With HSEsol, we obtain for monoclinic BaSrAuO2I (C2/m, monoclinic) (remark: doubtful: it includes the strain energy of another functional's geometry) a ΔE_mix vs. R-3m Ba2AuO2I and R-3m Sr2AuO2I of 5.424 meV/atom.